Computed values

At the DFT-LDA level, Rh3 Ti2 Zn3 (space group R-3m, #166) (superlattice with 1/1 periodicity) shows a computed band gap of 0.00 eV.
According to r²SCAN, ordered V5Ge1.5Si1.5 (space group Fmm2, #42) has a maximum local moment m_max of 0.74 Bohr magnetons, a magnetization of 0.00 T, a modulus of the electron spin polarization P(EF) of 0.00 % and a magnetic energy difference ΔE = E_other − EFM (lowest-energy other order) of -4 meV per magnetic atom.
At the r²SCAN+D3(BJ) level, Ag2 Ca1 S4 (space group I41/a, #88) shows a volume of 20.8 A^3/atom.
At the r²SCAN level, Ba4 Ge5 Si2 (space group P2/m, #10) shows a reflectance at a wavelength of 450 nm of 43 %, a reflectance at a wavelength of 550 nm of 45 %, a reflectance at a wavelength of 633 nm of 43 % and a reflectance at a wavelength of 650 nm of 43 %.
According to PET-MAD-S 1.6 (machine-learned potential), YScCTe (space group P-3m1) has a VRH shear modulus G of 69.81 GPa, a Hill-averaged Young's modulus of 166.3 GPa, a c11 of 175.2 GPa, a c12 of 40.21 GPa, a c13 of 47.33 GPa and a c33 of 188.0 GPa.
According to r²SCAN+SOC, p-type carriers in vaterite-type YBO3 (space group C2/c, #15) has a thermoelectric power at 900 K and a carrier density of 1e+18 cm⁻³ of 827 μV K⁻¹, a thermoelectric power at 900 K and a carrier density of 1e+19 cm⁻³ of 628 μV K⁻¹, a thermoelectric power at 900 K and a carrier density of 1e+20 cm⁻³ of 430 μV K⁻¹ and a thermoelectric power at 900 K and a carrier density of 1e+21 cm⁻³ of 231 μV K⁻¹.
At the r²SCAN+rVV10 level, ordered AgTe0.5S0.5 (space group Cm, #8) shows a S quadrupolar coupling magnitude of 26.9 MHz and a highest ν_NQR(S) of 13.5 MHz.
According to r²SCAN+rVV10, C10H16CuIN4S2 (space group C2/c) has a ΔE(VB1–VB2) of 0.00 eV.